compound	space group	method	formation energy relative to the convex hull [meV/atom]	atomization energy per atom [eV/atom]	density of states at the Fermi energy [per eV per atom]	Sommerfeld parameter γ from the bare DOS at E_F [mJ/(mol K²)]	density ρ [g/cc]	formation energy with SOC [eV/atom]	lab value
YAgTe2	No. 38	r2SCAN+rVV10	72	4.14	0.18	1.64	6.71	-1.005	YAgTe2 (trigonal, CuScS2 type, P3m1): density = 6.6 g/cm³ (X-ray)
CuAuTeSe3	No. 11	r2SCAN meta-GGA	45	2.95	0.017	0.24	7.06	-0.089	-